With r2SCAN + SOC, we obtain for YMoB4 [Pbam] (remark: The undoped crystal's own electrons and holes change the coefficient by 10 μV/K or more up to 10¹⁸ per cm³ at 300 K, up to 10¹⁹ at 600 K and up to 10²⁰ at 900 K, and the second set's often at heavier doping and lower temperature too. Those values, of which some even have their sign reversed, hang on the gap, and on giving electrons and holes the same relaxation time. r2SCAN usually makes a gap too narrow. HSE06 gives these bands a gap of 0.54 eV) an intrinsic conductivity normalised by the relaxation time τ at 300 K of 0.011 ×10¹⁸ per Ω m s, an intrinsic conductivity normalised by the relaxation time τ at 600 K of 0.75 ×10¹⁸ per Ω m s and an intrinsic conductivity normalised by the relaxation time τ at 900 K of 3.6 ×10¹⁸ per Ω m s.
Calculations on tetragonal ZrSiSe (zirconium silicon selenide) [P4/nmm, tetragonal] with HSE06 + SOC yield an undoped conductivity σ along lattice vector a divided by scattering time τ at 300 K of 91 ×10¹⁸ per Ω m s, an undoped conductivity σ along lattice vector a divided by scattering time τ at 600 K of 130 ×10¹⁸ per Ω m s, an undoped conductivity σ along lattice vector a divided by scattering time τ at 900 K of 180 ×10¹⁸ per Ω m s, an undoped electrical conductivity over relaxation time along the c axis at 300 K of 29 ×10¹⁸ per Ω m s, an undoped electrical conductivity over relaxation time along the c axis at 600 K of 33 ×10¹⁸ per Ω m s and an undoped electrical conductivity over relaxation time along the c axis at 900 K of 38 ×10¹⁸ per Ω m s.
Calculations on CaMgGe [Pnma] with r2SCAN + SOC (remark: The undoped crystal's own electrons and holes change the coefficient by 10 μV/K or more up to 10¹⁸ per cm³ at 300 K, up to 10¹⁹ at 600 K and up to 10²⁰ at 900 K, and the second set's often at heavier doping and lower temperature too. Those values, of which some even have their sign reversed, hang on the gap, and on giving electrons and holes the same relaxation time. r2SCAN usually makes a gap too narrow. HSE06 gives these bands a gap of 0.27 eV) yield an undoped conductivity σ along lattice vector a divided by scattering time τ at 300 K of 0.094 ×10¹⁸ per Ω m s, an undoped conductivity σ along lattice vector a divided by scattering time τ at 600 K of 1.1 ×10¹⁸ per Ω m s, an undoped conductivity σ along lattice vector a divided by scattering time τ at 900 K of 3.0 ×10¹⁸ per Ω m s, a ratio of b-axis electrical conductivity to relaxation time at 600 K without doping of 0.83 ×10¹⁸ per Ω m s and a ratio of b-axis electrical conductivity to relaxation time at 900 K without doping of 3.3 ×10¹⁸ per Ω m s.
Calculations on trigonal SrZn₂Sb₂ [P3̄m1, trigonal] with HSE06 + SOC yield an undoped conductivity σ along lattice vector a divided by scattering time τ at 300 K of 0.13 ×10¹⁸ per Ω m s, an undoped conductivity σ along lattice vector a divided by scattering time τ at 600 K of 1.4 ×10¹⁸ per Ω m s, an undoped conductivity σ along lattice vector a divided by scattering time τ at 900 K of 3.9 ×10¹⁸ per Ω m s, an undoped electrical conductivity over relaxation time along the c axis at 300 K of 0.044 ×10¹⁸ per Ω m s, an undoped electrical conductivity over relaxation time along the c axis at 600 K of 0.36 ×10¹⁸ per Ω m s and an undoped electrical conductivity over relaxation time along the c axis at 900 K of 1.0 ×10¹⁸ per Ω m s.
With r2SCAN + SOC, we obtain for monoclinic NaAsS₂ [P2₁/c, monoclinic] a conductivity-to-relaxation-time ratio (undoped, most conductive direction, 900 K) of 0.0017 ×10¹⁸ per Ω m s, a second-highest principal conductivity over scattering time at 900 K without doping of 0.00060 ×10¹⁸ per Ω m s and an undoped conductivity-to-relaxation-time ratio in the third most conductive principal direction at 900 K of 0.00018 ×10¹⁸ per Ω m s.
Calculations on AsTeSe [C2/m] with r2SCAN + SOC (remark: The undoped crystal's own electrons and holes change the coefficient by 10 μV/K or more up to 10¹⁹ per cm³ at 600 K and up to 10¹⁹ at 900 K, and the second set's often at heavier doping and lower temperature too. Those values hang on the gap, and on giving electrons and holes the same relaxation time. r2SCAN usually makes a gap too narrow. HSE06 gives these bands a gap of 0.43 eV) yield an intrinsic conductivity normalised by the relaxation time τ at 300 K of 0.021 ×10¹⁸ per Ω m s, an intrinsic conductivity normalised by the relaxation time τ at 600 K of 0.48 ×10¹⁸ per Ω m s and an intrinsic conductivity normalised by the relaxation time τ at 900 K of 2.3 ×10¹⁸ per Ω m s.
Calculations on orthorhombic Ag₂GeO₃ (silver metagermanate) [Cmc2₁, orthorhombic] with HSE06 + SOC yield an undoped conductivity σ along lattice vector a divided by scattering time τ at 600 K of 5.4e-05 ×10¹⁸ per Ω m s, an undoped conductivity σ along lattice vector a divided by scattering time τ at 900 K of 0.0049 ×10¹⁸ per Ω m s, a ratio of b-axis electrical conductivity to relaxation time at 600 K without doping of 6.8e-05 ×10¹⁸ per Ω m s, a ratio of b-axis electrical conductivity to relaxation time at 900 K without doping of 0.0065 ×10¹⁸ per Ω m s, an undoped electrical conductivity over relaxation time along the c axis at 600 K of 6e-05 ×10¹⁸ per Ω m s and an undoped electrical conductivity over relaxation time along the c axis at 900 K of 0.0057 ×10¹⁸ per Ω m s.
With HSE06 + SOC, we obtain for triclinic TeS [P1, triclinic] a conductivity-to-relaxation-time ratio (undoped, most conductive direction, 600 K) of 2.1e-05 ×10¹⁸ per Ω m s, a conductivity-to-relaxation-time ratio (undoped, most conductive direction, 900 K) of 0.0030 ×10¹⁸ per Ω m s, a second-highest principal conductivity over scattering time at 600 K without doping of 1.1e-05 ×10¹⁸ per Ω m s, a second-highest principal conductivity over scattering time at 900 K without doping of 0.0020 ×10¹⁸ per Ω m s, an undoped conductivity-to-relaxation-time ratio in the third most conductive principal direction at 600 K of 7.8e-06 ×10¹⁸ per Ω m s and an undoped conductivity-to-relaxation-time ratio in the third most conductive principal direction at 900 K of 0.0013 ×10¹⁸ per Ω m s.
With r2SCAN + SOC, we obtain for orthorhombic SrNiC₂ [Amm2, orthorhombic] (remark: The undoped crystal's own electrons and holes change the coefficient by 10 μV/K or more up to 10¹⁹ per cm³ at 300 K, up to 10²⁰ at 600 K and up to 10²¹ at 900 K, and the second set's often at heavier doping and lower temperature too. Those values, of which some even have their sign reversed, hang on the gap, and on giving electrons and holes the same relaxation time. r2SCAN usually makes a gap too narrow. HSE06 gives these bands a gap of 0.51 eV) an intrinsic conductivity normalised by the relaxation time τ at 300 K of 0.24 ×10¹⁸ per Ω m s, an intrinsic conductivity normalised by the relaxation time τ at 600 K of 2.2 ×10¹⁸ per Ω m s and an intrinsic conductivity normalised by the relaxation time τ at 900 K of 6.2 ×10¹⁸ per Ω m s.
Calculations on monoclinic SrSnSe₂ [Cm, monoclinic] with HSE06 + SOC yield an intrinsic conductivity normalised by the relaxation time τ at 300 K of 9e-06 ×10¹⁸ per Ω m s, an intrinsic conductivity normalised by the relaxation time τ at 600 K of 0.0094 ×10¹⁸ per Ω m s and an intrinsic conductivity normalised by the relaxation time τ at 900 K of 0.13 ×10¹⁸ per Ω m s.
Calculations on monoclinic AgSn₂As₃ [Cc, monoclinic] with r2SCAN + SOC (remark: The undoped crystal's own electrons and holes change the coefficient by 10 μV/K or more up to 10¹⁹ per cm³ at 300 K, up to 10²⁰ at 600 K and up to 10²⁰ at 900 K, and the second set's often at heavier doping and lower temperature too. Those values, of which some even have their sign reversed, hang on the overlap, and on giving electrons and holes the same relaxation time. r2SCAN can close a real gap. HSE06 gives these bands a gap of 0.04 eV) yield a conductivity-to-relaxation-time ratio (undoped, most conductive direction, 300 K) of 5.6 ×10¹⁸ per Ω m s, a conductivity-to-relaxation-time ratio (undoped, most conductive direction, 600 K) of 11 ×10¹⁸ per Ω m s, a conductivity-to-relaxation-time ratio (undoped, most conductive direction, 900 K) of 19 ×10¹⁸ per Ω m s, a second-highest principal conductivity over scattering time at 300 K without doping of 2.3 ×10¹⁸ per Ω m s, a second-highest principal conductivity over scattering time at 600 K without doping of 5.0 ×10¹⁸ per Ω m s and a second-highest principal conductivity over scattering time at 900 K without doping of 9.0 ×10¹⁸ per Ω m s.
With r2SCAN + SOC, we obtain for tetragonal Cu₃PS₄ (copper thiophosphate) [I4̄2m, tetragonal] (remark: The undoped crystal's own electrons and holes change the coefficient by 10 μV/K or more up to 10¹⁸ per cm³ at 900 K, and the second set's often at heavier doping and lower temperature too. Those values hang on the gap, and on giving electrons and holes the same relaxation time. r2SCAN usually makes a gap too narrow. HSE06 gives these bands a gap of 2.11 eV) an intrinsic conductivity normalised by the relaxation time τ at 600 K of 6.5e-05 ×10¹⁸ per Ω m s and an intrinsic conductivity normalised by the relaxation time τ at 900 K of 0.0075 ×10¹⁸ per Ω m s.
Calculations on tetragonal AgCu₂PS₄ [I4̄2m, tetragonal] with r2SCAN + SOC yield an undoped conductivity σ along lattice vector a divided by scattering time τ at 900 K of 0.00051 ×10¹⁸ per Ω m s and an undoped electrical conductivity over relaxation time along the c axis at 900 K of 0.00034 ×10¹⁸ per Ω m s.
Calculations on orthorhombic BaAg₂ZrS₄ [I222, orthorhombic] with r2SCAN + SOC yield an undoped conductivity σ along lattice vector a divided by scattering time τ at 600 K of 0.00012 ×10¹⁸ per Ω m s, an undoped conductivity σ along lattice vector a divided by scattering time τ at 900 K of 0.0076 ×10¹⁸ per Ω m s, a ratio of b-axis electrical conductivity to relaxation time at 600 K without doping of 8.9e-05 ×10¹⁸ per Ω m s, a ratio of b-axis electrical conductivity to relaxation time at 900 K without doping of 0.0059 ×10¹⁸ per Ω m s, an undoped electrical conductivity over relaxation time along the c axis at 600 K of 0.00015 ×10¹⁸ per Ω m s and an undoped electrical conductivity over relaxation time along the c axis at 900 K of 0.0097 ×10¹⁸ per Ω m s.
Calculations on monoclinic As₂TeSe₂ [C2/m, monoclinic] with r2SCAN + SOC (remark: The undoped crystal's own electrons and holes change the coefficient by 10 μV/K or more up to 10¹⁸ per cm³ at 600 K and up to 10¹⁹ at 900 K, and the second set's often at heavier doping and lower temperature too. Those values, of which some even have their sign reversed, hang on the gap, and on giving electrons and holes the same relaxation time. r2SCAN usually makes a gap too narrow. HSE06 gives these bands a gap of 0.91 eV) yield an intrinsic conductivity normalised by the relaxation time τ at 600 K of 0.014 ×10¹⁸ per Ω m s and an intrinsic conductivity normalised by the relaxation time τ at 900 K of 0.23 ×10¹⁸ per Ω m s.
With HSE06 + SOC, we obtain for hexagonal ZnMoN₂ [P6₃mc, hexagonal] an undoped conductivity σ along lattice vector a divided by scattering time τ at 300 K of 5.8e-05 ×10¹⁸ per Ω m s, an undoped conductivity σ along lattice vector a divided by scattering time τ at 600 K of 0.030 ×10¹⁸ per Ω m s, an undoped conductivity σ along lattice vector a divided by scattering time τ at 900 K of 0.31 ×10¹⁸ per Ω m s, an undoped electrical conductivity over relaxation time along the c axis at 300 K of 9.7e-05 ×10¹⁸ per Ω m s, an undoped electrical conductivity over relaxation time along the c axis at 600 K of 0.049 ×10¹⁸ per Ω m s and an undoped electrical conductivity over relaxation time along the c axis at 900 K of 0.51 ×10¹⁸ per Ω m s.
Calculations on tetragonal MgHgSi₂As₄ [I4̄, tetragonal] with r2SCAN + SOC (remark: The undoped crystal's own electrons and holes change the coefficient by 10 μV/K or more up to 10¹⁸ per cm³ at 900 K, and the second set's often at heavier doping and lower temperature too. Those values hang on the gap, and on giving electrons and holes the same relaxation time. r2SCAN usually makes a gap too narrow. HSE06 gives these bands a gap of 1.46 eV) yield an intrinsic conductivity normalised by the relaxation time τ at 600 K of 9.8e-05 ×10¹⁸ per Ω m s and an intrinsic conductivity normalised by the relaxation time τ at 900 K of 0.0081 ×10¹⁸ per Ω m s.
Calculations on tetragonal Ag₆SiO₄(SeO₄) [I4₁/amd, tetragonal] with HSE06 + SOC yield an intrinsic conductivity normalised by the relaxation time τ at 600 K of 0.0016 ×10¹⁸ per Ω m s and an intrinsic conductivity normalised by the relaxation time τ at 900 K of 0.039 ×10¹⁸ per Ω m s.
With HSE06 + SOC, we obtain for tetragonal MgHgSn₂As₄ [I4̄, tetragonal] an undoped conductivity σ along lattice vector a divided by scattering time τ at 300 K of 0.00038 ×10¹⁸ per Ω m s, an undoped conductivity σ along lattice vector a divided by scattering time τ at 600 K of 0.057 ×10¹⁸ per Ω m s, an undoped conductivity σ along lattice vector a divided by scattering time τ at 900 K of 0.37 ×10¹⁸ per Ω m s, an undoped electrical conductivity over relaxation time along the c axis at 300 K of 0.00036 ×10¹⁸ per Ω m s, an undoped electrical conductivity over relaxation time along the c axis at 600 K of 0.054 ×10¹⁸ per Ω m s and an undoped electrical conductivity over relaxation time along the c axis at 900 K of 0.34 ×10¹⁸ per Ω m s.
With r2SCAN + SOC, we obtain for orthorhombic BaAu₂SnS₄ [C222₁, orthorhombic] (remark: The undoped crystal's own electrons and holes change the coefficient by 10 μV/K or more up to 10¹⁸ per cm³ at 900 K, and the second set's often at heavier doping and lower temperature too. Those values hang on the gap, and on giving electrons and holes the same relaxation time. r2SCAN usually makes a gap too narrow. HSE06 gives these bands a gap of 1.40 eV) an intrinsic conductivity normalised by the relaxation time τ at 600 K of 0.00031 ×10¹⁸ per Ω m s and an intrinsic conductivity normalised by the relaxation time τ at 900 K of 0.011 ×10¹⁸ per Ω m s.
Calculations on W7MoSe16 [P-6m2] with HSE06 + SOC yield an undoped conductivity σ along lattice vector a divided by scattering time τ at 900 K of 0.0024 ×10¹⁸ per Ω m s and an undoped electrical conductivity over relaxation time along the c axis at 900 K of 0.0014 ×10¹⁸ per Ω m s.
With r2SCAN + SOC, we obtain for hexagonal Sb₂Te (remark: The undoped crystal's own electrons and holes change the coefficient by 10 μV/K or more up to 10¹⁹ per cm³ at 300 K, up to 10²⁰ at 600 K and up to 10²⁰ at 900 K, and the second set's often at heavier doping and lower temperature too. Those values, of which some even have their sign reversed, hang on the gap, and on giving electrons and holes the same relaxation time. r2SCAN usually makes a gap too narrow) an undoped conductivity σ along lattice vector a divided by scattering time τ at 300 K of 3.9 ×10¹⁸ per Ω m s, an undoped conductivity σ along lattice vector a divided by scattering time τ at 600 K of 14 ×10¹⁸ per Ω m s, an undoped conductivity σ along lattice vector a divided by scattering time τ at 900 K of 26 ×10¹⁸ per Ω m s, an undoped electrical conductivity over relaxation time along the c axis at 300 K of 2.6 ×10¹⁸ per Ω m s, an undoped electrical conductivity over relaxation time along the c axis at 600 K of 8.1 ×10¹⁸ per Ω m s and an undoped electrical conductivity over relaxation time along the c axis at 900 K of 15 ×10¹⁸ per Ω m s.
With r2SCAN + SOC, we obtain for GeSe [R-3m] (remark: The undoped crystal's own electrons and holes change the coefficient by 10 μV/K or more up to 10¹⁹ per cm³ at 300 K, up to 10²⁰ at 600 K and up to 10²⁰ at 900 K, and the second set's often at heavier doping and lower temperature too. Those values, of which some even have their sign reversed, hang on the gap, and on giving electrons and holes the same relaxation time. r2SCAN usually makes a gap too narrow. HSE06 gives these bands a gap of 0.23 eV) an undoped conductivity σ along lattice vector a divided by scattering time τ at 300 K of 0.43 ×10¹⁸ per Ω m s, an undoped conductivity σ along lattice vector a divided by scattering time τ at 600 K of 3.2 ×10¹⁸ per Ω m s, an undoped conductivity σ along lattice vector a divided by scattering time τ at 900 K of 7.8 ×10¹⁸ per Ω m s, an undoped electrical conductivity over relaxation time along the c axis at 300 K of 0.37 ×10¹⁸ per Ω m s, an undoped electrical conductivity over relaxation time along the c axis at 600 K of 2.2 ×10¹⁸ per Ω m s and an undoped electrical conductivity over relaxation time along the c axis at 900 K of 4.7 ×10¹⁸ per Ω m s.
With r2SCAN + SOC, we obtain for hexagonal LiBeSb [P6₃mc, hexagonal] (remark: The undoped crystal's own electrons and holes change the coefficient by 10 μV/K or more up to 10¹⁸ per cm³ at 900 K, and the second set's often at heavier doping and lower temperature too. Those values hang on the gap, and on giving electrons and holes the same relaxation time. r2SCAN usually makes a gap too narrow. HSE06 gives these bands a gap of 1.12 eV) an undoped conductivity σ along lattice vector a divided by scattering time τ at 600 K of 0.00087 ×10¹⁸ per Ω m s, an undoped conductivity σ along lattice vector a divided by scattering time τ at 900 K of 0.037 ×10¹⁸ per Ω m s, an undoped electrical conductivity over relaxation time along the c axis at 600 K of 0.00083 ×10¹⁸ per Ω m s and an undoped electrical conductivity over relaxation time along the c axis at 900 K of 0.030 ×10¹⁸ per Ω m s.